First-principles data

| Crystal | Symmetry | Method | net magnetic moment μ [Bohr magnetons per atom] |
|---|---|---|---|
| orthorhombic Sr2WO4S | Pna2_1 | r2SCAN | 0.00 |
| orthorhombic TaV2In | Cmcm | r2SCAN | 0.00 |